{"compound": "RbTl₂RuF₈", "space_group": "P2/m", "method": "r2SCAN", "principal component of the electric field gradient at the rubidium site [×10²¹ V/m²]": -5.07, "rubidium electric field gradient (EFG) asymmetry parameter": 0.04, "size of the Rb NMR quadrupolar coupling CQ [MHz]": 16.4, "highest nuclear quadrupole resonance frequency of rubidium [MHz]": 8.19, "principal component of the electric field gradient at the thallium site [×10²¹ V/m²]": 26.5, "thallium electric field gradient (EFG) asymmetry parameter": 0.79}
{"compound": "SrCo₂GeAs", "space_group": "I4mm", "method": "r2SCAN", "principal component of the electric field gradient at the strontium site [×10²¹ V/m²]": -3.00, "strontium electric field gradient (EFG) asymmetry parameter": 0.20, "size of the Sr NMR quadrupolar coupling CQ [MHz]": 22.1, "highest nuclear quadrupole resonance frequency of strontium [MHz]": 3.68, "principal component of the electric field gradient at the cobalt site [×10²¹ V/m²]": -2.87, "cobalt electric field gradient (EFG) asymmetry parameter": 0.43}
{"compound": "MnFe₂Sb₂(PO₄)₆", "space_group": "R-3", "method": "r2SCAN+U", "principal component of the electric field gradient at the manganese site [×10²¹ V/m²]": -4.78, "manganese electric field gradient (EFG) asymmetry parameter": 0.00, "size of the Mn NMR quadrupolar coupling CQ [MHz]": 38.1, "highest nuclear quadrupole resonance frequency of manganese [MHz]": 11.4, "principal component of the electric field gradient at the iron site [×10²¹ V/m²]": -0.27, "iron electric field gradient (EFG) asymmetry parameter": 0.00}
{"compound": "Cs₂PbCe₂Se₆", "space_group": "C2/m", "method": "r2SCAN+rVV10", "principal component of the electric field gradient at the cerium site [×10²¹ V/m²]": 4.10, "cerium electric field gradient (EFG) asymmetry parameter": 0.09}
{"compound": "C20H24BrNO3", "space_group": "P1", "method": "r2SCAN+rVV10", "principal component of the electric field gradient at the nitrogen site [×10²¹ V/m²]": -6.65, "nitrogen electric field gradient (EFG) asymmetry parameter": 0.26, "size of the N NMR quadrupolar coupling CQ [MHz]": 3.29, "highest nuclear quadrupole resonance frequency of nitrogen [MHz]": 2.68, "principal component of the electric field gradient at the bromine site [×10²¹ V/m²]": 73.0, "bromine electric field gradient (EFG) asymmetry parameter": 0.12}
{"compound": "Ti₆IrTe₂", "space_group": "P-62m", "method": "r2SCAN", "principal component of the electric field gradient at the tellurium site [×10²¹ V/m²]": -4.05, "tellurium electric field gradient (EFG) asymmetry parameter": 0.00}